At the r²SCAN level, Au<sub>7</sub>MgSr<sub>2</sub> in P-4m2 shows a mean Bader basin volume V<sub>Bader</sub> of Sr of 18.6 Å^3, a mean Bader basin volume V<sub>Bader</sub> of Mg of 6.7 Å^3 and a mean Bader basin volume V<sub>Bader</sub> of Au of 25.9 Å^3.

At the r²SCAN level, RuBa<sub>2</sub>N<sub>3</sub> in Cmce shows a mean Bader basin volume V<sub>Bader</sub> of Ba of 25.3 Å^3, a mean Bader basin volume V<sub>Bader</sub> of Ru of 13.9 Å^3 and a mean Bader basin volume V<sub>Bader</sub> of N of 16.4 Å^3.

According to r²SCAN+U, K2NiF4 in I4/mmm has a mean Bader basin volume V<sub>Bader</sub> of K of 18.8 Å^3, a mean Bader basin volume V<sub>Bader</sub> of Ni of 8.5 Å^3 and a mean Bader basin volume V<sub>Bader</sub> of F of 14.5 Å^3.

According to r²SCAN, LaCo6Ge6 in P6/mmm has a mean Bader basin volume V<sub>Bader</sub> of La of 17.9 Å^3, a mean Bader basin volume V<sub>Bader</sub> of Co of 11.9 Å^3 and a mean Bader basin volume V<sub>Bader</sub> of Ge of 15.4 Å^3.

According to r²SCAN, Ir<sub>2</sub>RhCr in Ama2 has a mean Bader basin volume V<sub>Bader</sub> of Cr of 8.9 Å^3, a mean Bader basin volume V<sub>Bader</sub> of Rh of 14.0 Å^3 and a mean Bader basin volume V<sub>Bader</sub> of Ir of 15.8 Å^3.

According to r²SCAN, Ti<sub>4</sub>AsSe<sub>5</sub> in C2/m has a mean Bader basin volume V<sub>Bader</sub> of Ti of 10.1 Å^3, a mean Bader basin volume V<sub>Bader</sub> of As of 23.9 Å^3 and a mean Bader basin volume V<sub>Bader</sub> of Se of 28.1 Å^3.

At the r²SCAN+rVV10 level, Ag<sub>2</sub>GeTe<sub>4</sub> in I-42m shows a mean Bader basin volume V<sub>Bader</sub> of Ag of 24.1 Å^3, a mean Bader basin volume V<sub>Bader</sub> of Ge of 20.6 Å^3 and a mean Bader basin volume V<sub>Bader</sub> of Te of 35.7 Å^3.

According to r²SCAN, Cu<sub>2</sub>La<sub>2</sub>O<sub>2</sub>SeS in P4mm has a mean Bader basin volume V<sub>Bader</sub> of La of 19.2 Å^3, a mean Bader basin volume V<sub>Bader</sub> of Cu of 13.2 Å^3, a mean Bader basin volume V<sub>Bader</sub> of O of 13.0 Å^3, a mean Bader basin volume V<sub>Bader</sub> of Se of 26.6 Å^3 and a mean Bader basin volume V<sub>Bader</sub> of S of 22.9 Å^3.

At the r²SCAN level, erbium monosilicide (ErSi) in Pnma shows a mean Bader basin volume V<sub>Bader</sub> of Er of 17.1 Å^3 and a mean Bader basin volume V<sub>Bader</sub> of Si of 24.5 Å^3.

According to r²SCAN, Al<sub>2</sub>Fe<sub>3</sub>W in P4/mmm has a mean Bader basin volume V<sub>Bader</sub> of W of 15.8 Å^3, a mean Bader basin volume V<sub>Bader</sub> of Fe of 15.5 Å^3 and a mean Bader basin volume V<sub>Bader</sub> of Al of 7.4 Å^3.

At the r²SCAN level, Ir<sub>3</sub>CoZr<sub>2</sub>Si<sub>4</sub> in P-4m2 shows a mean Bader basin volume V<sub>Bader</sub> of Zr of 13.8 Å^3, a mean Bader basin volume V<sub>Bader</sub> of Co of 12.5 Å^3, a mean Bader basin volume V<sub>Bader</sub> of Ir of 24.4 Å^3 and a mean Bader basin volume V<sub>Bader</sub> of Si of 9.8 Å^3.

According to r²SCAN, potassium silver carbonate (KAgCO<sub>3</sub>) in Pcca has a mean Bader basin volume V<sub>Bader</sub> of K of 18.9 Å^3, a mean Bader basin volume V<sub>Bader</sub> of Ag of 19.3 Å^3, a mean Bader basin volume V<sub>Bader</sub> of C of 3.0 Å^3 and a mean Bader basin volume V<sub>Bader</sub> of O of 14.9 Å^3.

At the r²SCAN level, Pt<sub>2</sub>RhCr in I4/mmm shows a mean Bader basin volume V<sub>Bader</sub> of Cr of 9.5 Å^3, a mean Bader basin volume V<sub>Bader</sub> of Rh of 14.5 Å^3 and a mean Bader basin volume V<sub>Bader</sub> of Pt of 16.8 Å^3.

According to r²SCAN, Co<sub>4</sub>Mn<sub>3</sub>Ge in I4/mmm has a mean Bader basin volume V<sub>Bader</sub> of Mn of 10.3 Å^3, a mean Bader basin volume V<sub>Bader</sub> of Co of 11.9 Å^3 and a mean Bader basin volume V<sub>Bader</sub> of Ge of 13.2 Å^3.

At the r²SCAN level, vysotskite (PdS) in P42/m shows a mean Bader basin volume V<sub>Bader</sub> of Pd of 17.2 Å^3 and a mean Bader basin volume V<sub>Bader</sub> of S of 17.6 Å^3.

According to r²SCAN+rVV10, Bi<sub>4</sub>Pt<sub>3</sub>La<sub>3</sub> in I-43d has a mean Bader basin volume V<sub>Bader</sub> of La of 22.1 Å^3, a mean Bader basin volume V<sub>Bader</sub> of Pt of 25.6 Å^3 and a mean Bader basin volume V<sub>Bader</sub> of Bi of 30.0 Å^3.